Simulation summary

SrSn3F12 (space group P2_1, No. 4) by derived from HSE06, and from the study of self-trapping (r²SCAN, with the carrier's self-interaction removed), with any spin-orbit correction -> computed band gap, with any spin-orbit shift, less the depth of the self-trapped hole's level 1.86 eV
Rb2HI (space group R-3m) by derived from HSE06, and from the study of self-trapping (r²SCAN+rVV10, with the carrier's self-interaction removed), with any spin-orbit correction -> computed band gap, with any spin-orbit shift, less the depth of the self-trapped hole's level 0.61 eV
Sm3Hf(HO2)(SeO4)4(OH)4·3H2O (space group P1, No. 1) by derived from HSE06, and from the study of self-trapping (r²SCAN+rVV10, with the carrier's self-interaction removed), with any spin-orbit correction (remark: 4f levels left out) -> computed band gap, with any spin-orbit shift, less the depth of the self-trapped hole's level 0.83 eV